DFT results

We ran DFT-r2SCAN on Ti₄AlC₂Bi (P-6m2, #187) and found that its E_hull is 69 meV/atom, its atomization energy per atom is 5.64 eV atom⁻¹, its DOS at the Fermi level is 0.39 per eV per atom, its band-structure Sommerfeld coefficient γ_band is 7.36 mJ/(mol K²), its crystallographic density D_x is 6.30 g/cm^3 and its spin-orbit-corrected formation energy per atom is -0.654 eV atom⁻¹.
We ran DFT-r2SCAN on ThCuSi (P-6m2, #187) and found that its E_hull is 0.0 meV/atom, its atomization energy per atom is 5.51 eV atom⁻¹, its DOS at the Fermi level is 0.60 per eV per atom, its band-structure Sommerfeld coefficient γ_band is 4.26 mJ/(mol K²), its crystallographic density D_x is 8.87 g/cm^3 and its spin-orbit-corrected formation energy per atom is -0.687 eV atom⁻¹.
We ran r²SCAN+rVV10 on K₂Tl₂Te₂Se (C2/m, #12) and found that its E_hull is 59 meV/atom, its atomization energy per atom is 2.75 eV atom⁻¹, its DOS at the Fermi level is 0.03 per eV per atom, its band-structure Sommerfeld coefficient γ_band is 0.49 mJ/(mol K²), its crystallographic density D_x is 5.19 g/cm^3 and its spin-orbit-corrected formation energy per atom is -0.702 eV atom⁻¹.
We ran DFT-r2SCAN on Zr₃Ir₂PtAl₃ (P-62m, #189) and found that its E_hull is 9 meV/atom, its atomization energy per atom is 6.37 eV atom⁻¹, its DOS at the Fermi level is 0.41 per eV per atom, its band-structure Sommerfeld coefficient γ_band is 8.82 mJ/(mol K²), its crystallographic density D_x is 9.87 g/cm^3 and its spin-orbit-corrected formation energy per atom is -1.054 eV atom⁻¹.
We ran r²SCAN+rVV10 on YSiBr (P-3m1, #164) and found that its E_hull is 6 meV/atom, its atomization energy per atom is 4.92 eV atom⁻¹, its DOS at the Fermi level is 0.22 per eV per atom, its band-structure Sommerfeld coefficient γ_band is 1.53 mJ/(mol K²) and its crystallographic density D_x is 4.44 g/cm^3.
When Y₄CI₅ (C2/m, #12) is calculated with r²SCAN+rVV10, the E_hull is 0.0 meV/atom, the atomization energy per atom is 4.56 eV atom⁻¹, the DOS at the Fermi level is 0.44 per eV per atom, the band-structure Sommerfeld coefficient γ_band is 10.4 mJ/(mol K²), the crystallographic density D_x is 5.48 g/cm^3 and the spin-orbit-corrected formation energy per atom is -1.311 eV atom⁻¹.
We ran DFT-r2SCAN on Cr₄AlSi (P4/mmm, #123) and found that its E_hull is 87 meV/atom, its atomization energy per atom is 3.80 eV atom⁻¹, its DOS at the Fermi level is 0.43 per eV per atom, its band-structure Sommerfeld coefficient γ_band is 6.12 mJ/(mol K²) and its crystallographic density D_x is 5.80 g/cm^3.
We ran DFT-r2SCAN on Ti₈PtSn₂ (C2/m, #12) and found that its E_hull is 87 meV/atom, its atomization energy per atom is 4.91 eV atom⁻¹, its DOS at the Fermi level is 0.88 per eV per atom, its band-structure Sommerfeld coefficient γ_band is 22.8 mJ/(mol K²), its crystallographic density D_x is 6.99 g/cm^3 and its spin-orbit-corrected formation energy per atom is -0.395 eV atom⁻¹.
When HfNi₂B₄ (Immm, #71) is calculated with DFT-r2SCAN, the E_hull is 106 meV/atom, the atomization energy per atom is 6.27 eV atom⁻¹, the DOS at the Fermi level is 0.40 per eV per atom, the band-structure Sommerfeld coefficient γ_band is 6.65 mJ/(mol K²), the crystallographic density D_x is 9.03 g/cm^3 and the spin-orbit-corrected formation energy per atom is -0.494 eV atom⁻¹.
When LaPtZnAl₂ (P4/nmm, #129) is calculated with DFT-r2SCAN, the E_hull is 0.0 meV/atom, the atomization energy per atom is 4.53 eV atom⁻¹, the DOS at the Fermi level is 0.52 per eV per atom, the band-structure Sommerfeld coefficient γ_band is 6.15 mJ/(mol K²), the crystallographic density D_x is 7.57 g/cm^3 and the spin-orbit-corrected formation energy per atom is -0.871 eV atom⁻¹.
We ran DFT-r2SCAN on Sc₈Ag (I4/mmm, #139) and found that its E_hull is 95 meV/atom, its atomization energy per atom is 3.87 eV atom⁻¹, its DOS at the Fermi level is 1.03 per eV per atom, its band-structure Sommerfeld coefficient γ_band is 21.96 mJ/(mol K²) and its crystallographic density D_x is 3.63 g/cm^3.
We ran DFT-r2SCAN on Ni₂N (P4/mmm, #123) and found that its E_hull is 95 meV/atom, its atomization energy per atom is 4.61 eV atom⁻¹, its DOS at the Fermi level is 0.66 per eV per atom, its band-structure Sommerfeld coefficient γ_band is 4.71 mJ/(mol K²) and its crystallographic density D_x is 7.79 g/cm^3.